DFT results

compound  symmetry  case  method  remark  result
SrSi (strontium monosilicide)  Pnma, orthorhombic  -  HSEsol  -  electronic DOS in a window of about ±0.2 eV centered on the Fermi energy 0.233 states/eV per atom
C$_{16}$H$_8$Cl$_2$Cu$_2$N$_4$O$_2$  P$\bar{1}$, triclinic  -  r²SCAN + spin-orbit coupling  The undoped crystal's own electrons and holes change the coefficient by 10 μV/K or more up to 10¹⁹ per cm³ at 300 K, up to 10²⁰ at 600 K and up to 10²¹ at 900 K, and the second set's often at heavier doping and lower temperature too. Those values hang on the gap, and on giving electrons and holes the same relaxation time. r2SCAN usually makes a gap too narrow. HSE06 gives these bands a gap of 0.80 eV; The holes are so heavy that they may hop rather than move in bands, which the calculation assumes  undoped Seebeck coefficient along the best-conducting direction at 300 K 146 uV/K; undoped Seebeck coefficient along the best-conducting direction at 600 K 186 uV/K; undoped Seebeck coefficient along the best-conducting direction at 900 K 195 uV/K; undoped Seebeck coefficient along the second-best conducting direction at 300 K -435 uV/K; undoped Seebeck coefficient along the second-best conducting direction at 600 K -252 uV/K; undoped Seebeck coefficient along the second-best conducting direction at 900 K -175 uV/K
YGa$_3$N$_4$  Cm, monoclinic  (010) surface  r2SCAN meta-GGA  -  surface ionization potential 4.37 eV
ZrW$_2$Mn$_9$  R$\bar{3}$m, rhombohedral  -  r2SCAN meta-GGA  -  ρλ along the worst axis 55.2 ×10⁻¹⁶ Ω m²
Y$_4$MgS$_2$  Cmcm, orthorhombic  -  DFT (PBEsol)  -  crystal density 4.27 g cm⁻³; E$_{hull}$ (compound itself excluded from the hull) 34 meV atom⁻¹; DOS at E$_F$ 0.81 per eV per atom
WAg2Ni  Pmmm  -  PET-OMat-S (machine-learned potential)  -  mean atomic volume 15.4 Å³/atom
CoAsTe  P2$_1$3, cubic  -  r2SCAN meta-GGA  -  theoretical E$_g$^dir (with SOC) 0.70 eV
CaCu5Al7  Imm2  -  r2SCAN meta-GGA  -  wavelength of the dip in R(λ) 720 nm; reflectance at the dip minimum 61 %